Calculated properties

formula	symmetry	system	method	result
Ga5 Pt1 Y1	P4/mmm	-	DFT-r2SCAN	energy above hull 25 meV/atom; cohesive energy 4.03 eV/atom; states at Fermi level 0.34 per eV per atom; unenhanced Sommerfeld coefficient 5.60 mJ/(mol K²); density 8.15 g/cm³; formation energy with spin-orbit coupling -0.593 eV/atom
EuIBr	Pnma	-	r2SCAN+rVV10	vibrational entropy (50 K) 30.3 J/(mol K); vibrational entropy (100 K) 69.9 J/(mol K); vibrational entropy (200 K) 118.2 J/(mol K); vibrational entropy (298 K) 147.3 J/(mol K); vibrational entropy (600 K) 199.2 J/(mol K); vibrational entropy (1000 K) 237.3 J/(mol K)
Ni5 Ru1 Sn2	I4/mmm	-	PBEsol+DMFT	electronic heat capacity coefficient γ 52.080 mJ/(mol K²)
Cu1 Ir3 Sn4 Sr2	P-4m2	-	DFT-r2SCAN	energy above hull 45 meV/atom; cohesive energy 4.65 eV/atom; states at Fermi level 0.60 per eV per atom; unenhanced Sommerfeld coefficient 14.1 mJ/(mol K²); density 9.56 g/cm³; formation energy with spin-orbit coupling -0.447 eV/atom
C3 O1 Ti4 (11-20) surface	R-3m	film thickness 4.6 Å	PBEsol+DMFT	electronic heat capacity coefficient γ 6.656 mJ/(mol K²)
ZrMn3CoCu	R3m	-	PBEsol+DMFT	electronic heat capacity coefficient γ 41.382 mJ/(mol K²)
Mn2 Rh1 S4	C2/m	-	DFT-r2SCAN	energy above hull 75 meV/atom; cohesive energy 4.20 eV/atom; states at Fermi level 0.19 per eV per atom; unenhanced Sommerfeld coefficient 3.15 mJ/(mol K²); density 4.82 g/cm³
Co1 Fe3	Imma	-	DFT-r2SCAN	energy above hull 27 meV/atom; cohesive energy 4.78 eV/atom; states at Fermi level 0.34 per eV per atom; unenhanced Sommerfeld coefficient 3.20 mJ/(mol K²); density 8.19 g/cm³
Eu2 Ge3 Li1	Pnnm	-	DFT-r2SCAN	energy above hull 4 meV/atom; cohesive energy 3.63 eV/atom; states at Fermi level 0.61 per eV per atom; unenhanced Sommerfeld coefficient 8.70 mJ/(mol K²); density 6.24 g/cm³
Ag4 La5 Pd1	P4/mmm	-	DFT-r2SCAN	energy above hull 25 meV/atom; cohesive energy 3.88 eV/atom; states at Fermi level 0.89 per eV per atom; unenhanced Sommerfeld coefficient 20.9 mJ/(mol K²); density 7.54 g/cm³
Nb1 Pd9 Ti2	P4/mmm	-	DFT-r2SCAN	energy above hull 53 meV/atom; cohesive energy 4.93 eV/atom; states at Fermi level 0.68 per eV per atom; unenhanced Sommerfeld coefficient 19.3 mJ/(mol K²); density 10.59 g/cm³
Au3 Pd12 Ta1	P4/mmm	-	DFT-r2SCAN	energy above hull 22 meV/atom; cohesive energy 4.42 eV/atom; states at Fermi level 0.77 per eV per atom; unenhanced Sommerfeld coefficient 29.0 mJ/(mol K²); density 13.74 g/cm³; formation energy with spin-orbit coupling -0.208 eV/atom